Simulation summary

orthorhombic Ba<sub>5</sub>ZrN<sub>4</sub>F<sub>2</sub> [Amm2, no. 38], (100) surface, top layer BaF<sub>2</sub>, then Ba<sub>2</sub>N, from the bulk band edges
functional: r2SCAN meta-GGA
remark: The ionisation energy lies outside the usual range, so it may be wrong
CBM depth below vacuum: 0.39 eV

trigonal SrZn<sub>2</sub>As<sub>2</sub> [P-3m1, no. 164], (10-12) surface, top layer a half-occupied layer of Sr, then Zn, from the bulk band edges
functional: HSE06 hybrid DFT
surface IP: 3.33 eV

orthorhombic BaPt<sub>2</sub>Ge [Pmmn, no. 59]
functional: r2SCAN meta-GGA
EFG V<sub>zz</sub> (Ba): -16.2 ×10²¹ V/m²
η<sub>Q</sub>(Ba): 0.15
absolute value of eQV_zz/h at the barium nucleus: 92.5 MHz
highest-frequency Ba NQR line: 46.5 MHz
EFG V<sub>zz</sub> (Ge): 4.80 ×10²¹ V/m²
η<sub>Q</sub>(Ge): 0.03

orthorhombic BiIrS [Pca2<sub>1</sub>, no. 29]
functional: r2SCAN meta-GGA
energy above hull (E<sub>hull</sub>): 18 meV atom⁻¹
cohesive energy: 4.45 eV per atom
D<sub>calc</sub>: 12.12 g/cm3
heat of formation with spin-orbit effects included: -0.280 eV per atom
measured: BiIrS (pyrite type, P213): density 12.41 g/cm³ (298 K, ordered, X-ray density)

hexagonal LaY<sub>2</sub>Al<sub>6</sub> [P6/mmm, no. 191]
functional: r2SCAN meta-GGA
elastic constant C<sub>11</sub>: 173 GPa
elastic constant C<sub>12</sub>: 35.0 GPa
elastic constant C<sub>13</sub>: 48.8 GPa
elastic constant C<sub>33</sub>: 74.2 GPa
elastic constant C<sub>44</sub>: 74.6 GPa

monoclinic ZrO2 [P21/c], C on O's site next to Ga on Zr's site
functional: HSE06 hybrid DFT
remark: the host may rearrange around C_O–Ga_Zr(+5); C_O–Ga_Zr(+5) may not be converged; shallow levels aren't counted
most positive stable charge state: 5 e

In4PAs2Sb [Pmm2]
functional: GGA-PBEsol
lowest q = 0 optical phonon frequency ν<sub>opt</sub> (minus sign if imaginary): 39.43 cm^-1
average lattice thermal conductivity of the isotopically pure crystal at 300 K: 11.27 W/mK

monoclinic Bi<sub>3</sub>GaS<sub>3</sub>TeSe<sub>2</sub> [Pm, no. 6]
functional: vdW-DF3-opt2
remark: doubtful: it includes the strain energy of another functional's geometry
formation energy from the elements: -0.40 eV per atom

rhombohedral Ce<sub>4</sub>Pa<sub>3</sub>UN<sub>8</sub> [R-3m, no. 166]
functional: r2SCAN meta-GGA
density of electronic states at ε<sub>F</sub>: 0.63 per eV per atom

orthorhombic CuPdGaO<sub>4</sub> [Imma, no. 74]
functional: r2SCAN shifted to the HSE06 gap
calculated E<sub>onset</sub> − E<sub>g</sub>: 0.38 eV
threshold energy for direct absorption of 10 per micrometer: 1.29 eV
absorption coefficient at 589 nm from direct transitions: 59 per μm
theoretical maximum power conversion efficiency of a 0.5 μm thick solar cell from direct absorption: 18.8 %

KAcS2 [R-3m]
functional: r2SCAN+rVV10
electron effective mass m*: 0.60 m_0

tetragonal Pd<sub>8</sub>Se [I4/mmm, no. 139]
functional: r2SCAN meta-GGA
elastic constant C<sub>11</sub>: 223 GPa
elastic constant C<sub>12</sub>: 122 GPa
elastic constant C<sub>13</sub>: 166 GPa
elastic constant C<sub>33</sub>: 182 GPa
elastic constant C<sub>44</sub>: 49.8 GPa
elastic constant C<sub>66</sub>: 4.3 GPa

orthorhombic Y<sub>2</sub>PtGa<sub>3</sub> [Fmmm, no. 69]
functional: r2SCAN meta-GGA
worst-axis resistivity scaling figure of merit ρ<sub>0</sub> × λ: 33.4 ×10⁻¹⁶ Ω m²

cubic PdZn<sub>2</sub> [Fm-3m, no. 225]
functional: HSE06 hybrid DFT
calculated E<sub>gap</sub>: 0.00 eV

alpha-quartz SiO<sub>2</sub>, nearest-neighbor As<sub>Si</sub>–F<sub>i</sub> pair
functional: HSE06 hybrid DFT
remark: the host may rearrange around As_Si–F_i(-2); F_i can rearrange into a lower defect
binding energy (As<sub>Si</sub><sup>-1</sup> + F<sub>i</sub><sup>-1</sup> → (As<sub>Si</sub>–F<sub>i</sub>)<sup>-2</sup>, isolated defects minus complex): -0.47 eV

Sr(AsF6)F [P-1], holes
functional: r2SCAN+SOC
Seebeck coefficient S at T = 300 K and doping concentration 1e+18 cm⁻³: 704 μV K⁻¹
Seebeck coefficient S at T = 300 K and doping concentration 1e+19 cm⁻³: 505 μV K⁻¹
Seebeck coefficient S at T = 300 K and doping concentration 1e+20 cm⁻³: 305 μV K⁻¹
Seebeck coefficient S at T = 300 K and doping concentration 1e+21 cm⁻³: 89 μV K⁻¹

trigonal Y<sub>2</sub>Co<sub>4</sub>In<sub>3</sub> [P-3m1, no. 164]
functional: PET-OMat-S (machine-learned potential)
lowest q = 0 optical phonon frequency ν<sub>opt</sub> (minus sign if imaginary): 45.10 cm^-1

orthorhombic Cs<sub>2</sub>CuBr<sub>3</sub>Cl [Immm, no. 71]
functional: r2SCAN+rVV10
d<sub>NN</sub>(Cu–Br): 2.49 Å
d<sub>NN</sub>(Cu–Cl): 2.58 Å
d<sub>NN</sub>(Cs–Br): 3.51 Å

tetragonal NbRh<sub>8</sub> [I4/mmm, no. 139]
functional: Meep, on r2SCAN+rVV10
ER of the wire-grid polarizer (WGP) at 365 nm: 35.7 dB
WGP transmittance at 365 nm: 76 %

rhombohedral In<sub>2</sub>Ga<sub>2</sub>Al<sub>3</sub>Sb<sub>7</sub> [R3m, no. 160]
functional: PET-OMat-S (machine-learned potential)
lowest q = 0 optical phonon frequency ν<sub>opt</sub> (minus sign if imaginary): 22.62 cm^-1

orthorhombic ZrPd<sub>5</sub>Au<sub>6</sub> [Cmmm, no. 65]
functional: r2SCAN meta-GGA
Zr 4d electron count per atom (filled states): 2.8
occupied Zr 4d band center relative to the Fermi level: -3.63 eV
Pd 4d electron count per atom (filled states): 9.4
occupied Pd 4d band center relative to the Fermi level: -2.44 eV
Au 5d electron count per atom (filled states): 9.7
occupied Au 5d band center relative to the Fermi level: -4.61 eV

tetragonal Sc<sub>2</sub>CoAg [P4/mmm, no. 123]
functional: r2SCAN meta-GGA
worst-axis resistivity scaling figure of merit ρ<sub>0</sub> × λ: 20.3 ×10⁻¹⁶ Ω m²

tetragonal YMg<sub>2</sub>Pd<sub>9</sub> [P4/mmm, no. 123]
functional: r2SCAN meta-GGA
reflection dip wavelength λ<sub>dip</sub>: 670 nm
R<sub>min</sub> at the reflectivity dip: 50 %

rhombohedral AgBiSe<sub>2</sub>
functional: r2SCAN+SOC
remark: The undoped crystal's own electrons and holes change the coefficient by 10 μV/K or more up to 10¹⁸ per cm³ at 300 K, up to 10¹⁹ at 600 K and up to 10²⁰ at 900 K, and the second set's often at heavier doping and lower temperature too. Those values hang on the gap, and on giving electrons and holes the same relaxation time. r2SCAN usually makes a gap too narrow. HSE06 gives these bands a gap of 0.38 eV
electrical conductivity per relaxation time σ/τ of the undoped material at 300 K: 0.038 ×10¹⁸ per Ω m s
electrical conductivity per relaxation time σ/τ of the undoped material at 600 K: 1.2 ×10¹⁸ per Ω m s
electrical conductivity per relaxation time σ/τ of the undoped material at 900 K: 4.8 ×10¹⁸ per Ω m s

orthorhombic La<sub>2</sub>Ir<sub>3</sub>Ga<sub>5</sub> [Ibam, no. 72]
functional: r2SCAN meta-GGA
EFG V<sub>zz</sub> (La): 4.83 ×10²¹ V/m²
absolute value of eQV_zz/h at the lanthanum nucleus: 24.1 MHz
highest-frequency La NQR line: 5.16 MHz

tetragonal ScZr<sub>2</sub>Ru [P4mm, no. 99]
functional: r2SCAN meta-GGA
absolute value of eQV_zz/h at the ruthenium nucleus: 29.4 MHz
highest-frequency Ru NQR line: 8.81 MHz

orthorhombic Ca<sub>2</sub>RhPdSn<sub>4</sub> [Amm2, no. 38]
functional: r2SCAN meta-GGA
worst-axis resistivity scaling figure of merit ρ<sub>0</sub> × λ: 21.8 ×10⁻¹⁶ Ω m²

triclinic Bi<sub>4</sub>V<sub>2</sub>O<sub>11</sub> [P-1, no. 2], O<sub>i</sub> defect
functional: r2SCAN with HSE06 band edges
remark: further charges may be stable
zero-phonon energy for electron capture at a centre of charge +1: 2.31 eV
Franck-Condon shift d<sub>FC</sub> for capture of an electron by a center of charge +1: 0.61 eV
mean phonon energy ħω for electron capture at q = +1: 75 meV
classical barrier for electron capture by multiphonon emission at a center of charge +1: 1.17 eV
luminescence peak if a centre of charge +1 captures an electron radiatively: 1.70 eV
full width at half maximum of the emission band at 300 K for electron capture at charge +1: 0.53 eV

Sr2Au6AlSi [R-3m]
functional: r2SCAN meta-GGA
Sr 4d PDOS at E<sub>F</sub> (states/eV/Sr atom): 0.42
Au 5d PDOS at E<sub>F</sub> (states/eV/Au atom): 0.063
Al 3p PDOS at E<sub>F</sub> (states/eV/Al atom): 0.32
Si 3p PDOS at E<sub>F</sub> (states/eV/Si atom): 0.34

tetragonal CaCuN [P4<sub>2</sub>/mmc, no. 131], V<sub>Cu</sub> defect
functional: r2SCAN with HSE06 band edges
acceptor ionization energy (0/-1): 0.08 eV
(0/-1) thermodynamic transition level below the conduction band edge: 1.31 eV

monoclinic ZrMo<sub>2</sub>O<sub>8</sub> [C2/m, no. 12], Co<sub>Zr</sub> defect, under the most favorable growth conditions for the defect
functional: r2SCAN+rVV10 with HSE06 band edges
remark: further charges may be stable
formation energy (charge 0, Fermi level at VBM): 2.50 eV
formation energy (charge -1, Fermi level at VBM): 4.10 eV
formation energy (charge -2, Fermi level at VBM): 6.63 eV

rhombohedral CaFeAs<sub>2</sub>O<sub>6</sub> [R3, no. 146]
functional: PBEsol+DMFT
largest screened d-shell local moment in the paramagnetic phase: 4.690 μ_B
largest equal-time local magnetic moment of any d shell: 4.720 μ_B